Simulation summary

We ran LDA on rhombohedral GeTe and found that its volume of the unit cell (hexagonal axes, 6 atoms) is 154.5 Å³ and its volume per atom is 25.76 Å³.

We ran HSEsol+SOC on VTaNb₂Ge₂ (#71) and found that its unit cell volume (12 atoms) is 189.0 Å³ and its volume per atom is 15.75 Å³.

When Zn₂CdSTe₂ (#119) is calculated with r2SCAN+D3(BJ)-ATM, the volume of the conventional unit cell is 323.3 Å³, the number of atoms in the cell is 12 and the volume per atom is 26.94 Å³.

When Rh (Fm-3m) is calculated with r2SCAN+rVV10, the unit cell volume is 54.63 Å³ and the number of atoms in the cell is 4.

We ran BEEF-vdW on NdBi2O4Cl (P4/mmm) and found that its volume of the conventional unit cell (8 atoms) is 145.4 Å³ and its volume per atom is 18.17 Å³.

We ran PET-MAD-S 1.6 (machine-learned potential) on Li2SnPbI6 (P4/mmm) and found that its volume of the conventional unit cell (Z = 1) is 487.7 Å³.

We ran r2SCAN on Cu₃PSe₄ (#215) and found that its unit cell volume (Z = 1) is 164.0 Å³.

We ran PBEsol on GaSc₃Cu₄O₈ (#164) and found that its unit cell volume is 193.9 Å³ and its number of atoms in the cell is 16.

When Ga₂AlZn₃Hf (#12) is calculated with SevenNet-0 (machine-learned potential), the cell volume is 256.8 Å³ and the number of atoms in the cell is 14.

We ran PET-OMat-S (machine-learned potential) on AlInPSb (#25) and found that its cell volume V (4 atoms) is 112.0 Å³ and its volume per atom is 27.99 Å³.

When UTlLiSe₃ (#63) is calculated with r2SCAN+rVV10, the unit cell volume is 640.6 Å³ and the number of formula units Z is 4.

When HgCdTe₂ (#156) is calculated with MACE-MPA-0+D3(BJ) (machine-learned potential), the cell volume V is 140.6 Å³ and the number of atoms in the cell is 4.